DFT results

tetragonal Bi4Cu8O4S7 (I4/mmm) by r2SCAN+rVV10 -> total spin moment 0.00 μB/formula unit
orthorhombic SrMgCr4O8 (Imm2) by DFT (r2SCAN) (remark: another spin order may be lower) -> total magnetic moment 12.01 μB/formula unit
Cs5HoTe4 (Pmmn) by DFT (PBE) (remark: 4f moments left out) -> total spin moment 0.00 μB/formula unit
orthorhombic Co12Rh3Pt (Imm2) by revTPSS -> total spin moment 23.73 μB per formula unit
paramontroseite vanadium dioxide by DFT (PBEsol) -> magnetic moment per formula unit 1.00 μB
rhombohedral Ac5SbSe4 (R-3m) by r2SCAN+rVV10 -> net magnetic moment 0.00 μB per formula unit
Sn4Ir3O14 (Cmmm) by DFT (r2SCAN) (remark: the magnetic order is undecided) -> total magnetic moment 0.00 μB per formula unit
orthorhombic CoPa2SnO8 (Cmmm) by r2SCAN+U -> total spin moment 0.00 μB/formula unit
trigonal PtNi2 (P-3m1) by LDA (VWN) (remark: another spin order may be lower) -> net magnetic moment 1.51 μB per formula unit
hexagonal antiperovskite NaBa3N by r2SCAN+rVV10 (remark: the magnetic order is undecided) -> total spin moment 0.46 μB/formula unit
tetragonal MnIrCoAl (P4_222) by DFT (r2SCAN) (remark: another spin order may be lower) -> magnetic moment per formula unit 4.50 μB
GaSe (P-6m2) by r2SCAN+rVV10 -> total magnetic moment per formula unit 0.00 μB